First-principles data

## hexagonal ScGaO3 [P63cm]
r2SCAN+rVV10 results
net moment: 0.00 μB/formula unit

## Heusler MnCo2Si [Fm-3m]
PBEsol+SOC results
net moment: 5.00 μB/formula unit

## rhombohedral ZrTa3C4 [R-3m]
r2SCAN results
net moment: 0.00 μB/formula unit

## MoCo5 [P-62m]
r2SCAN results
remark: doubtful
net moment: 6.64 μB/formula unit

## orthorhombic Mn2Co [Fmmm]
r2SCAN results
remark: another spin order may be lower
net moment: 5.05 μB/formula unit

## rhombohedral SrZr3N4 [R-3m]
r2SCAN results
net moment: 0.00 μB/formula unit

## tetragonal NaTmPb2 [P4/mmm]
r2SCAN results
remark: 4f moments left out
net moment: 0.00 μB/formula unit

## cubic ScCu4In [F-43m]
r2SCAN results
net moment: 0.00 μB/formula unit

## Y36Mo5SeO72 [P-1]
r2SCAN results
net moment: 0.00 μB/formula unit

## orthorhombic MnAu5 [Cmmm]
LAK results
remark: other calculations of this phase find no net moment
net moment: 4.44 μB/formula unit

## cubic CdTe3 [Im-3m]
r2SCAN results
net moment: 0.00 μB/formula unit

## Ti2SbSe6 [C2/m]
rev-vdW-DF2 results
net moment: 0.00 μB/formula unit

## Cr5B2P [I4/mcm]
r2SCAN results
remark: the magnetic order is undecided
net moment: 4.06 μB/formula unit

## rhombohedral BaVO2 [R-3m]
HSE06 results
remark: not the ground state
net moment: 3.0 μB/formula unit

## orthorhombic MnTe2 [Cmce]
r2SCAN+rVV10 results
remark: another spin order may be lower
net moment: 3.17 μB/formula unit

## hexagonal Mg2CoNi3 [P63/mmc]
r2SCAN results
net moment: 2.61 μB/formula unit

## monoclinic SrMnO2(SO4) [P21/m]
r2SCAN+U results
net moment: 0.00 μB/formula unit

## cubic NbFe [Pm-3m]
HSE06 results
net moment: 1.31 μB/formula unit

## tetragonal CoNi2Al4 [P4/mmm]
r2SCAN results
net moment: 1.03 μB/formula unit

## cubic MnAl4 [Im-3m]
r2SCAN results
net moment: 0.00 μB/formula unit

## CePtAl [Pnma]
r2SCAN results
net moment: 1.11 μB/formula unit

## tetragonal LiMg2AlS4 [I-4]
r2SCAN results
net moment: 0.00 μB/formula unit

## Ba2ZnF6 [I4/mmm]
HSE06 results
net moment: 0.00 μB/formula unit

## stannite-type CuMn2InSe4 [I-42m]
PBEsol+U results
net moment: 0.00 μB/formula unit